Calculated properties

- SrAgSn3 (#107): r2SCAN meta-GGA density of states N(E) averaged over approximately EF ± 0.2 eV 0.267 states/eV per atom
- La2RhNiB2N2 (#115): DFT (PBEsol) density of states N(E) averaged over approximately EF ± 0.2 eV 0.288 states/eV per atom, Voigt–Reuss–Hill shear modulus 77.30 GPa, Hill Young's modulus EH 202.2 GPa, elastic modulus C11 252.6 GPa, elastic modulus C12 138.5 GPa, elastic modulus C13 128.4 GPa
- NaMgLaAg (#216): r²SCAN+rVV10 density of states N(E) averaged over approximately EF ± 0.2 eV 0.887 states/eV per atom, average Fermi velocity 3.509 10⁵ m/s
- Ba2As (#139): MS-B86bl density of states N(E) averaged over approximately EF ± 0.2 eV 0.546 states/eV per atom
- CoRhF6 (#148): r2SCAN meta-GGA (remark: doubtful: the run may have ended in a false, metastable or unconverged electronic or spin state) density of states N(E) averaged over approximately EF ± 0.2 eV 0.607 states/eV per atom, spin polarization ratio near the Fermi energy -97.97 %
- Zr3CuZn2 (#123): LDA (VWN) density of states N(E) averaged over approximately EF ± 0.2 eV 0.805 states/eV per atom
- HfWZr2C4 (Pmmm), on the lattice of HfWTi2C4: optPBE-vdW density of states N(E) averaged over approximately EF ± 0.2 eV 0.302 states/eV per atom
- RuIr (P-6m2): r2SCAN meta-GGA density of states N(E) averaged over approximately EF ± 0.2 eV 0.860 states/eV per atom, average Fermi velocity 5.694 10⁵ m/s, isotropically averaged Drude plasma energy 8.243 eV, free-carrier plasma energy in the ab plane 8.288 eV, free-carrier plasma energy in the c direction 8.152 eV, orientation-averaged ρλ product 4.987 10⁻¹⁶ Ω m²
- Zr2Co (#139): LAK density of states N(E) averaged over approximately EF ± 0.2 eV 0.741 states/eV per atom, average Fermi velocity 3.356 10⁵ m/s, spin polarization ratio near the Fermi energy -19.11 %, largest single-site spin moment (m_max) 1.795 Bohr magnetons
- Nb4Ru5Pt (#12): DFT (PBEsol) density of states N(E) averaged over approximately EF ± 0.2 eV 0.649 states/eV per atom, Voigt–Reuss–Hill shear modulus 99.72 GPa, Hill Young's modulus EH 265.6 GPa, Poisson's ratio (Hill) 0.332, speed of sound (longitudinal, polycrystalline) 5.819 km/s, polycrystalline transverse sound velocity 2.921 km/s
- NbO (Pm-3m), -0.75% uniaxial strain along [111]: SCAN density of states N(E) averaged over approximately EF ± 0.2 eV 0.329 states/eV per atom
- CaZr2Pt3 (#123): WC density of states N(E) averaged over approximately EF ± 0.2 eV 0.736 states/eV per atom
- LaPtIn4Ga2 (#123): r2SCAN meta-GGA density of states N(E) averaged over approximately EF ± 0.2 eV 0.273 states/eV per atom
- Ni4Cu3Al (#139), (100) slab, 9.0 Å slab: N12 density of states N(E) averaged over approximately EF ± 0.2 eV 0.615 states/eV per atom
- CrMoCN (#156), (11-20) slab, 7.0 Å slab: DFT-LDA density of states N(E) averaged over approximately EF ± 0.2 eV 0.539 states/eV per atom
- In4NP3 (#160): rev-vdW-DF2 density of states N(E) averaged over approximately EF ± 0.2 eV 0.065 states/eV per atom
- Sc3Bi2S (#71): SOGGA11 density of states N(E) averaged over approximately EF ± 0.2 eV 0.435 states/eV per atom
- W2Si3C5 (Imm2): mBEEF density of states N(E) averaged over approximately EF ± 0.2 eV 0.368 states/eV per atom
- BeAu2 (#139): SCAN+rVV10 density of states N(E) averaged over approximately EF ± 0.2 eV 0.242 states/eV per atom, average Fermi velocity 11.45 10⁵ m/s, isotropically averaged Drude plasma energy 8.837 eV, free-carrier plasma energy in the ab plane 8.738 eV, free-carrier plasma energy in the c direction 9.031 eV, orientation-averaged ρλ product 8.363 10⁻¹⁶ Ω m²
- FePd6Sb (#123): DFT-LDA density of states N(E) averaged over approximately EF ± 0.2 eV 0.760 states/eV per atom, spin polarization ratio near the Fermi energy -45.99 %, largest single-site spin moment (m_max) 3.215 Bohr magnetons
- A15 Mo3Si (Pm-3n): WC (remark: doubtful) density of states N(E) averaged over approximately EF ± 0.2 eV 0.499 states/eV per atom
- LuTiN2 (#166): WC density of states N(E) averaged over approximately EF ± 0.2 eV 0.339 states/eV per atom, average Fermi velocity 5.643 10⁵ m/s
- Fe8Ga (#139), (110) slab, 11.9 Å slab: r2SCAN meta-GGA density of states N(E) averaged over approximately EF ± 0.2 eV 0.659 states/eV per atom, spin polarization ratio near the Fermi energy -51.59 %, largest single-site spin moment (m_max) 3.000 Bohr magnetons
- Hf2Ni3Cu4 (#12), (001) slab, 6.0 Å slab: DFT (PBEsol) density of states N(E) averaged over approximately EF ± 0.2 eV 0.770 states/eV per atom
- HfCo6Zn5, (010)-cut slab, ~12 Å thick ({110} of the parent cubic lattice), outermost Zn replaced by Hg: HSE06 hybrid DFT density of states N(E) averaged over approximately EF ± 0.2 eV 0.334 states/eV per atom, spin polarization ratio near the Fermi energy -0.42 %, largest single-site spin moment (m_max) 1.895 Bohr magnetons
- SrRhBi (#11), (010) slab, 11.3 Å slab: TM density of states N(E) averaged over approximately EF ± 0.2 eV 0.649 states/eV per atom
- HfNbSi2C4 (#156): MS2 density of states N(E) averaged over approximately EF ± 0.2 eV 0.370 states/eV per atom
- CuGeP2 (#122): MS0 density of states N(E) averaged over approximately EF ± 0.2 eV 0.510 states/eV per atom
- Mn2PdNiSb2 (#160), -1% equibiaxial strain in (0001): DFT-LDA density of states N(E) averaged over approximately EF ± 0.2 eV 0.249 states/eV per atom, spin polarization ratio near the Fermi energy 89.41 %, largest single-site spin moment (m_max) 3.908 Bohr magnetons